First-principles data

r2SCAN run on HfTi2O (hafnium titanium oxide) in C2/c, no. 15 finished: bulk modulus K = 160 GPa
r2SCAN run on intermetallic Pd2Ga(013) surface in Pnma, no. 62 finished: work function = 4.73 eV
r2SCAN+rVV10 run on TiAl(101)/LaOBr(001) (remark: this method failed a lab check: a work of adhesion's change between two substrates) finished: W_sep = 0.340 J/m2, work of adhesion (capped at twice the metal surface energy) = 0.344 J/m2, contact angle = 146 deg
r2SCAN run on Hf2TiN2 (hafnium titanium nitride) in R-3m, no. 166 finished: atomic volume = 13.0 Å³ per atom
r2SCAN run on NbRhGe in Pnma, (001) surface, ending in Rh over Ge finished: Δz of surface Rh (positive away from the slab center) = -0.20 Å
r2SCAN+rVV10 run on WVSe2S2 in P-6m2, no. 187 finished: phonon contribution to the Helmholtz free energy (T = 50 K) = 44 meV atom⁻¹, phonon contribution to the Helmholtz free energy (T = 100 K) = 42 meV atom⁻¹, phonon contribution to the Helmholtz free energy (T = 200 K) = 29 meV atom⁻¹, phonon contribution to the Helmholtz free energy (T = 298 K) = 6 meV atom⁻¹, phonon contribution to the Helmholtz free energy (T = 600 K) = -104 meV atom⁻¹, phonon contribution to the Helmholtz free energy (T = 1000 K) = -308 meV atom⁻¹
r2SCAN + SOC run on Ag3GeF7 in Cm, no. 8, mobile electrons finished: thermopower at 900 K for a doping level of 1e+18 cm⁻³ = -561 μV/K, thermopower at 900 K for a doping level of 1e+19 cm⁻³ = -371 μV/K, thermopower at 900 K for a doping level of 1e+20 cm⁻³ = -184 μV/K
r2SCAN+rVV10 run on InNbF5 (indium niobium fluoride) in Imma, no. 74 finished: ΔEf = -2.83 eV atom⁻¹